DFT results

AgAlTeSe (space group I212121)
functional: r2SCAN+rVV10 and r2SCAN
electron Fröhlich parameter αe: 0.318
polaron binding energy E_pol (electron): 9.4 meV
effective mass of the electron polaron: 0.17 m0
hole Fröhlich parameter αh: 0.667
polaron binding energy for holes: 20 meV
mean polar LO phonon energy: 29 meV

C15 YIr₂
functional: DFT (r2SCAN)
second-order elastic constant C11: 309 GPa
second-order elastic constant C12: 166 GPa
second-order elastic constant C44: 108 GPa

ZnGa2SiAs4 (space group I-42m), interstitial H
functional: r2SCAN with HSE06 band edges
(+/-) charge transition level above the VBM: 0.75 eV
(+/-) charge transition level below the CBM: 0.93 eV

K3LiPu2Se6 (space group C2/m)
functional: r2SCAN+rVV10
net magnetic moment μ: 0.67 μ_B/atom